Simulation summary

Q: What does DFT-r2SCAN give for Eu$_3$Pt$_2$ (R$\bar{3}$, no. 148)?
A: The cell volume (hexagonal axes) is 1211 Å³ and the number of atoms in the cell is 45.

Task: estimate the MS-B86bl result for Ru3Al5 (P4mm).
Answer: cell volume (Z = 1) 119.0 Å³

Task: estimate the DFT-r2SCAN result for CoGd$_2$Sn$_4$ (Amm2, no. 38).
Answer: cell volume (14 atoms) 338.0 Å³

Task: estimate the DFT-r2SCAN result for GaMo$_3$Si$_5$ (Fdd2, no. 43).
Answer: cell volume 984.2 Å³ and number of formula units Z 8

Q: What does r2SCAN+rVV10 give for Bi$_5$IO$_7$ (C2/m, no. 12)?
A: The cell volume (Z = 4) is 974.0 Å³.

Task: estimate the DFT (LDA) result for wurtzite gallium arsenide.
Answer: cell volume 88.29 Å³ and number of formula units Z 2

Task: estimate the PET-OMat-S (machine-learned potential) result for Ag$_3$In$_2$ScSe$_6$ (C2/m, no. 12).
Answer: cell volume 680.3 Å³ and number of formula units Z 2

Task: estimate the MACE-MPA-0 (machine-learned potential) result for NdAuSn (P63mc).
Answer: cell volume (Z = 2) 152.3 Å³

Q: What does DFT-r2SCAN give for AuCuNi$_3$Zr (R3m, no. 160)?
A: The cell volume (hexagonal axes, 18 atoms) is 237.1 Å³.

Q: What does DFT-r2SCAN give for LaMnFeCrN4 (Cc)?
A: The cell volume (32 atoms) is 415.7 Å³.

Q: What does MACE-MPA-0 (machine-learned potential) give for Hf$_3$N$_4$Ta (P$\bar{6}$m2, no. 187)?
A: The cell volume (Z = 1) is 90.93 Å³.

Q: What does SevenNet-l3i5 (machine-learned potential) give for CTaTi (R3m, no. 160)?
A: The cell volume (hexagonal axes, 36 atoms) is 492.1 Å³ and the volume per atom is 13.67 Å³.

Q: What does SevenNet-0 (machine-learned potential) give for Ag$_2$GeS$_3$ (Cc, no. 9)?
A: The cell volume (Z = 4) is 550.3 Å³ and the volume per atom is 22.93 Å³.

Task: estimate the DFT-r2SCAN result for CoICl (Pna21).
Answer: cell volume (Z = 4) 395.9 Å³

Task: estimate the DFT-r2SCAN result for BaS$_5$SrY$_2$ (Pnma, no. 62).
Answer: cell volume 957.2 Å³ and number of formula units Z 4

Q: What does SevenNet-0 (machine-learned potential) give for Pb2Sc2O5 (P4/mmm)?
A: The cell volume (9 atoms) is 136.9 Å³.

Task: estimate the WC result for Ge$_2$Se$_3$Sn$_2$Te (P4/mmm, no. 123).
Answer: cell volume 201.7 Å³ and number of formula units Z 1

Task: estimate the DFT-r2SCAN result for MnFeSn4 (I422).
Answer: cell volume (12 atoms) 240.0 Å³

Task: estimate the PET-OMat-S (machine-learned potential) result for Ru3IrCo3 (P3m1).
Answer: cell volume (Z = 2) 179.4 Å³

Q: What does DFT-r2SCAN give for H$_4$NaPd$_3$ (Cmmm, no. 65)?
A: The cell volume (16 atoms) is 146.4 Å³ and the volume per atom is 9.150 Å³.

Task: estimate the DFT-HSE06 result for CdPt (P4/mmm, no. 123).
Answer: cell volume (2 atoms) 34.11 Å³

Task: estimate the DFT-r2SCAN result for Mg$_2$MnN$_4$W (P3m1, no. 156).
Answer: cell volume 75.28 Å³ and number of atoms in the cell 8

Q: What does DFT-r2SCAN give for AgBa$_2$Mg (Amm2, no. 38)?
A: The cell volume (Z = 2) is 326.2 Å³.

Task: estimate the DFT-r2SCAN result for Ca5Y2S8 (Immm).
Answer: cell volume 726.3 Å³, number of formula units Z 2 and volume per atom 24.21 Å³

Q: What does RPBE give for jeppeite (K2Ti6O13) (C2/m)?
A: The cell volume (Z = 2) is 564.9 Å³.

Q: What does DFT-r2SCAN give for Al$_8$Cu$_6$Mg (R$\bar{3}$, no. 148)?
A: The cell volume (hexagonal axes) is 666.5 Å³, the number of formula units Z is 3 and the volume per atom is 14.81 Å³.

Task: estimate the vdW-DF-cx result for CrP4 (C2/c).
Answer: cell volume 293.2 Å³ and number of formula units Z 4

Q: What does DFT-PBEsol give for Be$_7$Cu$_{16}$Ge$_7$PbSe$_{32}$Si (P$\bar{4}$2m, no. 111)?
A: The cell volume is 1307 Å³ and the number of atoms in the cell is 64.

Q: What does DFT-PBEsol give for CsNbBr$_6$ (cesium hexabromoniobate(V)) (R$\bar{3}$m, no. 166)?
A: The cell volume (hexagonal axes) is 884.3 Å³, the number of formula units Z is 3 and the volume per atom is 36.85 Å³.

Task: estimate the DFT-PBE result for AsAuSr (P6$_3$/mmc, no. 194).
Answer: cell volume (6 atoms) 152.6 Å³

Q: What does DFT-r2SCAN give for Fe$_4$Mo$_3$Si$_4$ (Immm, no. 71)?
A: The cell volume (22 atoms) is 288.0 Å³.

Q: What does DFT-r2SCAN give for EuNi2Si2 (I4/mmm)?
A: The cell volume is 155.5 Å³, the number of atoms in the cell is 10 and the volume per atom is 15.55 Å³.